Calculated properties

r2SCAN run on monoclinic K2Na2GaVN4 (space group P2/c) finished: theoretical direct gap Eg^dir = 1.95 eV
r2SCAN+U run on monoclinic sodium lithium chromium fluoride (Na2LiCrF6) (space group P21/c) finished: theoretical direct gap Eg^dir = 4.19 eV
HSE06 run on monoclinic Ba6PN2F3 (space group C2/m) finished: theoretical direct gap Eg^dir = 1.86 eV, theoretical band gap in the presence of spin-orbit coupling = 1.86 eV
HSE06 run on monoclinic C8H14O4 (space group P21/c) finished: theoretical direct gap Eg^dir = 6.98 eV, theoretical band gap in the presence of spin-orbit coupling = 6.98 eV
HSE06 run on Sr2Ni(BO3)2 (space group C2/m) finished: theoretical direct gap Eg^dir = 5.45 eV
HSE06 run on cubic cesium radium arsenide (CsRaAs) (space group F-43m) finished: theoretical direct gap Eg^dir = 1.65 eV
r2SCAN+rVV10 run on trigonal sodium thallium magnesium chloride (NaTlMgCl6) (space group P-31c) finished: theoretical direct gap Eg^dir = 2.89 eV, theoretical band gap in the presence of spin-orbit coupling = 2.89 eV
HSE06 run on triclinic C9H13N4NdO9 (space group P-1) (remark: 4f levels left out) finished: theoretical direct gap Eg^dir = 4.10 eV
HSE06 run on Mg4TiN4 (space group P-1) finished: theoretical direct gap Eg^dir = 2.90 eV, theoretical band gap in the presence of spin-orbit coupling = 2.78 eV
HSE06 run on monoclinic CuZnAl2GeSi2BN8 (space group Pc) finished: theoretical direct gap Eg^dir = 3.92 eV, crystal density = 4.66 g/cc
HSE06 run on monoclinic PdC10N2H10Cl4 (space group C2/m) finished: theoretical direct gap Eg^dir = 2.52 eV, theoretical band gap in the presence of spin-orbit coupling = 2.42 eV
HSE06 run on rhombohedral BaCo3V2O8(OH)2 (space group R-3m) finished: theoretical direct gap Eg^dir = 3.83 eV
HSE06 run on orthorhombic PNF2 (space group Cmc21) finished: theoretical direct gap Eg^dir = 7.52 eV
HSE06 run on triclinic mercury osmium fluoride (Hg2OsF8) (space group P-1) finished: theoretical direct gap Eg^dir = 1.50 eV
HSE06 run on CaAl2(NH2)8 (space group Pc) finished: theoretical direct gap Eg^dir = 4.79 eV, theoretical band gap in the presence of spin-orbit coupling = 4.79 eV
HSE06 run on orthorhombic barium tin oxide (BaSn2O3) (space group Pnn2) finished: theoretical direct gap Eg^dir = 2.03 eV, theoretical band gap in the presence of spin-orbit coupling = 1.24 eV, theoretical lowest direct energy gap with spin–orbit effects = 2.02 eV
HSE06 run on orthorhombic TiO(IO3)2 (space group Cmc21) finished: theoretical direct gap Eg^dir = 3.85 eV, theoretical band gap in the presence of spin-orbit coupling = 3.76 eV, theoretical lowest direct energy gap with spin–orbit effects = 3.76 eV
HSE06 run on huntite-type NdAl3(BO3)4 (remark: 4f levels left out) finished: theoretical direct gap Eg^dir = 7.22 eV